crystal & symmetry & method & unit-cell volume [Å³] & number of formula units Z \\
\hline
MgPtI$_{6}$ & P312, trigonal & optB86b-vdW & 290.3 & 1 \\
CsSrBi & P4/nmm, tetragonal & PBE0+SOC & 303.6 & 2 \\